Calculated properties

* O6 Os1 Sr2 Tl1 (P1), Mössbauer signal from 189Os nuclei: r2SCAN average isomer shift relative to a ¹⁸⁹Ir source -1.71 mm/s